calcium manganese sulfide (CaMn8S16) in #164 (at T = 300 K) was studied in r2SCAN+rVV10, where its median velocity of phonons carrying heat along the worst-conducting direction equals 1.8 km s⁻¹ and its median lifetime of phonons carrying heat along the worst-conducting direction equals 25 ps.
Within r2SCAN+SOC, hole carriers in As4Be2SiSn in #82 (remark: The undoped crystal's own electrons and holes change the coefficient by 10 μV/K or more up to 10¹⁸ per cm³ at 900 K, and the second set's often at heavier doping and lower temperature too. Those values hang on the gap, and on giving electrons and holes the same relaxation time. r2SCAN usually makes a gap too narrow. HSE06 gives these bands a gap of 1.20 eV) is found to have a max. power factor/τ (T = 300 K) of 7.3 ×10¹⁰ W/(m K² s), a max. power factor/τ (T = 600 K) of 28 ×10¹⁰ W/(m K² s) and a max. power factor/τ (T = 900 K) of 57 ×10¹⁰ W/(m K² s).
PSe in #12 was studied in r2SCAN+rVV10 shifted to the HSE06 gap, where its calculated optical absorption onset relative to E_g equals 0.49 eV, its direct-transition absorption onset at α = 10 × 10⁴ cm⁻¹ equals 2.80 eV, its linear absorption coefficient (direct transitions, 589 nm) equals 4.1 per μm and its ideal solar cell efficiency η (thickness L = 0.5 μm, direct absorption) equals 17.8 %.
Within r2SCAN meta-GGA, intermetallic MnPt6In in #225 is found to have a net spin moment of 0.00 μB/atom.
titanium iridium nitride (Ti6IrN4) in #63 was studied in HSE06 hybrid DFT, where its calculated energy gap including spin-orbit interaction equals 0.00 eV.
potassium chromium oxide (KCr2O4) in #10 was studied in r2SCAN+U, where its ε″ (interband, 0.5 eV) equals 5.7, its ε″ (interband, 0.75 eV) equals 2.0, its ε″ (interband, 1 eV) equals 1.4, its ε″ (interband, 1.25 eV) equals 1.0, its ε″ (interband, 1.5 eV) equals 0.83 and its ε″ (interband, 2 eV) equals 0.60.
Within r2SCAN meta-GGA, intermetallic ScMo in #74 is found to have a perceptual lightness L* of 77, a CIELAB a* of 1, a yellowness (b*) of -3 and a chroma (C*_ab) of 3.
rubidium lithium iron iodide (RbLiFe2I8) in #147 was studied in r2SCAN+U+rVV10, where its electron band mass equals 11.00 m0.
Ir4S3OCl4 in P3m1 was studied in SevenNet-l3i5 (machine-learned potential) (remark: doubtful: it includes the strain energy of another functional's geometry), where its E_f equals -0.15 eV/atom.
Within r2SCAN+SOC, sodium copper oxide (Na2CuO2) in #71 is found to have an orbital magnetic moment of copper with spins along c of 0.021 μ_B and an orbital moment μ_L of Cu for spins parallel to the a axis of 0.021 μ_B.
strontium germanide (SrGe4) in #11 was studied in r2SCAN+rVV10, where its net spin moment equals 0.00 μB/atom.
B78C13H9 glass (2.095 g/cc) was studied in r2SCAN+rVV10 (remark: a learned potential made the glass; this method failed its lab check; its conductivities tend to be low), where its AF thermal conductivity at 300 K equals 1.32 W/(m K) and its heat diffusivity at 300 K equals 0.547 mm²/s.